{"formula": "actinium beryllium fluoride AcBe₂F₇", "sg": "Cm", "xc": "r2SCAN+rVV10", "volume of the unit cell [Å³]": 230.8, "number of formula units Z": 2, "volume per atom [Å³]": 11.54}
{"formula": "zirconium niobium palladium nitride Zr₃NbPd₂N", "sg": "Fd3̄m", "xc": "PBEsol", "unit cell volume [Å³]": 1829, "number of formula units Z": 16}
{"formula": "potassium scandium indium oxide K₂ScInO₄", "sg": "P2/m", "xc": "SevenNet-0 (machine-learned potential)", "unit cell volume (8 atoms) [Å³]": 116.4}
{"formula": "potassium vanadium chloride K₅V₃Cl₁₂", "sg": "P6̄2m", "xc": "r2SCAN+U+rVV10", "volume of the unit cell (Z = 1) [Å³]": 507.8}